Simulation summary

At the at 0 K, r²SCAN+rVV10 level, ScBO₂Se (space group Cmc2₁, orthorhombic) shows a maximum r_ij^S of 3.02 pm/V, a highest clamped EO figure of merit n³r of 43.5 pm/V and a clamped (n³r/ε)_max with ε along the field of 2.77 pm/V.